DFT results

r2SCAN gives orthorhombic AcTiAsO2 in Cmcm a 44 component of the elastic stiffness tensor in Voigt notation of 67.1 GPa, a 55 component of the elastic stiffness tensor in Voigt notation of 82.0 GPa and a 66 component of the elastic stiffness tensor in Voigt notation of 72.2 GPa.